First-principles data

| Compound | Symmetry | Theory | Result |
|---|---|---|---|
| AlBaSi | P2_13, cubic | DFT (PBE) | magnetic moment 0.00 μB per formula unit |
| Al3YO6 | C2/c, monoclinic | DFT (r2SCAN) | net moment per formula unit 0.00 μB |
| SnLu6CaO12 | R3, rhombohedral | hybrid DFT (HSE06) | magnetic moment 0.00 μB per formula unit |
| Ag3Y2LaF12 | P3, trigonal | DFT (r2SCAN) | magnetic moment 0.00 μB/formula unit |